Simulation summary

- Sc2RhIr in P4/mmm: DFT (r2SCAN) cell volume V (4 atoms) 66.36 Å³, volume per atom 16.59 Å³